Calculated properties

PdSeS in P212121, temperature: 300, bands: hse06, carriers: electrons, doping: 19 / AMSET without the carriers' screening of phonons (r²SCAN's bands fitted to HSE06's, with spin-orbit coupling) / mobility of electrons at 300 K by AMSET: 459 cm²/(V s) / mobility of electrons at 300 K by AMSET along the second-best axis: 472 cm²/(V s) / share of polar phonons in the pure crystal's scattering of electrons at 300 K: 84 % / rate at which polar phonons scatter electrons in the pure crystal at 300 K: 7.0 per ps / mobility with 10¹⁹ electrons per cm³ at 300 K by AMSET: 164 cm²/(V s) / conductivity with 10¹⁹ electrons per cm³ at 300 K by AMSET: 263 S/cm